* V6CrNi in Cmmm: DFT (r2SCAN) plasma frequency 3.98 eV, Fermi-surface rms average of v_F 2.92 ×10⁵ m/s, interconnect figure of merit ρλ 10.6 ×10⁻¹⁶ Ω m², lowest plasma frequency ω_p 3.25 eV, highest plasma frequency ω_p in any direction 4.39 eV, figure of merit ρλ along the optimal transport axis 9.18 ×10⁻¹⁶ Ω m²
* HgC₄N₃H₅Cl₂ in P2₁/m, conduction-band electrons: HSE06 with spin–orbit coupling thermopower at 300 K for a doping level of 1e+18 cm⁻³ -496 μV K⁻¹, thermopower at 300 K for a doping level of 1e+19 cm⁻³ -301 μV K⁻¹, thermopower at 300 K for a doping level of 1e+20 cm⁻³ -128 μV K⁻¹, thermopower at 300 K for a doping level of 1e+21 cm⁻³ -35 μV K⁻¹
* Y₃PtGa₃Ge₂ in P6̄2m: DFT (r2SCAN) yttrium 4d density of states at the Fermi energy per eV per yttrium atom 0.53, platinum 5d density of states at the Fermi energy per eV per platinum atom 0.32, gallium 4s density of states at the Fermi energy per eV per gallium atom 0.090, gallium 4p density of states at the Fermi energy per eV per gallium atom 0.23, germanium 4s density of states at the Fermi energy per eV per germanium atom 0.061, germanium 4p density of states at the Fermi energy per eV per germanium atom 0.12
* Y₃Si₄ in Cmcm: DFT (r2SCAN) average interband contribution to Im(ε) in the 800–2500 nm range 28
* NbFe₂Si in Fm3̄m: vdW-DF2 atomic volume 13.2 Å^3/atom
* AgSn2 in I4/mcm, no spin: r2SCAN+rVV10 density ρ 8.22 g/cm³, cohesive energy per atom 3.26 eV atom⁻¹, DOS at E_F 0.384 per eV per atom
* wurtzite ZnO in P63mc, N on O's site next to Sn on Zn's site: hybrid DFT (HSE06) (remark: shallow levels aren't counted) only stable defect charge 1 e
* La₂IrAuZn₄ in Amm2: DFT (r2SCAN) product of resistivity and electron mean free path along the least favourable axis 23.5 ×10⁻¹⁶ Ω m²
* Na₄InSbO₆ in C2: DFT (r2SCAN) NN Sb–O separation 2.01 Å, NN In–O separation 2.19 Å, NN Na–O separation 2.30 Å
* NaVTeO6 in P-31c: DFT (r2SCAN) basal-plane hole effective mass 4.9 m₀, effective hole mass along the crystallographic c axis 6.0 m₀
* GaI in I4/mmm: r2SCAN+rVV10 EFG V_zz (Ga) -2.93 ×10²¹ V/m², EFG asymmetry (Ga) 0.00, abs(C_Q) for Ga 12.1 MHz, highest pure quadrupole resonance frequency of gallium 6.05 MHz, EFG V_zz (I) -2.87 ×10²¹ V/m², EFG asymmetry (I) 0.00
* Y3SbO7 in Cmcm, start: r²SCAN: GW (G0W0@r2SCAN) theoretical band gap 5.51 eV
* P-3m1 SnS2(0001) on P63mc InN(0001)A: r2SCAN+rVV10 with HSE06 band edges VBO (film − the substrate) -0.383 eV, CBO (film − the substrate) 1.22 eV
* InAl₂N₃ in Cmc2₁, neutral aluminum vacancy (V_Al), aluminum-rich environment: DFT (r2SCAN) E_f (unrelaxed) 10.40 eV, ΔM_net 3 μB
* Sc₃CoAg₂ in Cmmm, (001) plane strained biaxially by -1.2%: DFT (r2SCAN) maximum first-shell bond length around scandium 3.703 Å, lattice strain Δd/d_0 of the (001) planes 1.672 %
* Y3Pd5Ag in P63/mcm: DFT (r2SCAN) σ_abs/V for a small spherical nanoparticle in water at λ = 400–700 nm 22 μm²/μm³, σ_abs/V for a small spherical nanoparticle in water at λ = 700–1350 nm 7.3 μm²/μm³
* RbK₂AgO in P4/mmm: r2SCAN+rVV10 Bader volume averaged over Rb sites 29.5 Å^3, Bader volume averaged over K sites 23.7 Å^3, Bader volume averaged over Ag sites 54.0 Å^3, Bader volume averaged over O sites 21.9 Å^3
* CHF₂KO₄S₂ in P2₁/c: r2SCAN+rVV10 bulk modulus 22 GPa
* Cs₂MnBr₄ in Pnma: hybrid DFT (HSE06) theoretical smallest direct band-gap energy E_g,dir 4.77 eV
* Y₂CoInC in P4/mmm: DFT (r2SCAN) yttrium 4d density of states at the Fermi energy per eV per yttrium atom 0.61, cobalt 3d density of states at the Fermi energy per eV per cobalt atom 0.69, indium 5s density of states at the Fermi energy per eV per indium atom 0.035, indium 5p density of states at the Fermi energy per eV per indium atom 0.33, carbon 2p density of states at the Fermi energy per eV per carbon atom 0.15
* TlBi(SeO₄)₂ in R3̄: DFT (r2SCAN) theoretical smallest direct band-gap energy E_g,dir 3.76 eV, theoretical energy gap including spin-orbit interaction 3.25 eV
* clinopyroxene ZnSiO3 in C2/c, electrons: r2SCAN with spin–orbit coupling thermopower at 300 K for a doping level of 1e+18 cm⁻³ -384 μV K⁻¹, thermopower at 300 K for a doping level of 1e+19 cm⁻³ -195 μV K⁻¹, thermopower at 300 K for a doping level of 1e+20 cm⁻³ -59 μV K⁻¹
* Ba₃Ag₂Zn in P4/mmm: DFT (r2SCAN) average interband contribution to Im(ε) in the 800–2500 nm range 14
* TiSiOF6 in P21/c: r2SCAN+rVV10 atomic volume 11.6 Å^3/atom